DFT results

When orthorhombic cobalt digermanide (Cmce, no. 64) is calculated with HISS, the electronic DOS in a window of about ±0.4 eV centered on the Fermi energy is 0.226 states/eV per atom.
We ran MS-PBEl on hexagonal titanium chromium boride (TiCrB4) (P6/mmm, no. 191) (on the lattice of MnCrB4) and found that its electronic DOS in a window of about ±0.4 eV centered on the Fermi energy is 0.391 states/eV per atom.
When orthorhombic manganese iron carbide (Mn5FeC2) (Pmn2_1, no. 31) (at 6 GPa) is calculated with GGA-PBEsol, the electronic DOS in a window of about ±0.4 eV centered on the Fermi energy is 1.121 states/eV per atom.
We ran r2SCAN+SOC on tetragonal strontium bismuth antimonide (Sr4Bi2Sb) (I-42d, no. 122) and found that its electronic DOS in a window of about ±0.4 eV centered on the Fermi energy is 0.592 states/eV per atom.
When V2Rh2In (I4/mmm) is calculated with GGA-PBEsol (remark: doubtful: the average over energy may be far from the value at the Fermi level itself, and can even change the other way), the electronic DOS in a window of about ±0.4 eV centered on the Fermi energy is 0.815 states/eV per atom.
We ran MS0 on orthorhombic Pd-Cu-Sn compound Pd2CuSn (Pmma, no. 51) and found that its electronic DOS in a window of about ±0.4 eV centered on the Fermi energy is 0.435 states/eV per atom.
We ran rSCAN on Mg6SiGe3 (Amm2) and found that its electronic DOS in a window of about ±0.4 eV centered on the Fermi energy is 0.277 states/eV per atom.
When a neutral vacancy on the molybdenum sublattice (VMo) (site 2 of 3) in triclinic hafnium tantalum molybdenum carbide (Hf2Ta3Mo3C8) (P1, no. 1) (32-atom cell) is calculated with r²SCAN, the electronic DOS in a window of about ±0.4 eV centered on the Fermi energy is 0.284 states/eV per atom.
When orthorhombic W-Rh-Cu compound WRh2Cu (Fmmm, no. 69) is calculated with r2SCAN+SOC, the electronic DOS in a window of about ±0.4 eV centered on the Fermi energy is 0.448 states/eV per atom.
When Na substituting for Zr (site 1 of 3) in HfZr3Sn2N2 (P3m1) (1 in 12) is calculated with HSE12s, the electronic DOS in a window of about ±0.4 eV centered on the Fermi energy is 0.379 states/eV per atom.
When tetragonal Mn-Fe-Ni compound Mn5Fe2Ni7 (P4/mmm, no. 123) is calculated with mBEEF, the electronic DOS in a window of about ±0.4 eV centered on the Fermi energy is 0.611 states/eV per atom, the spin polarization around the Fermi energy is -53.25 % and the maximum spin magnetic moment on a single atom is 3.824 μ_B.
When a neutral Ti-on-Ir antisite in MgTiIrRh (F-43m) (32-atom cell) is calculated with HSE, the electronic DOS in a window of about ±0.4 eV centered on the Fermi energy is 0.325 states/eV per atom.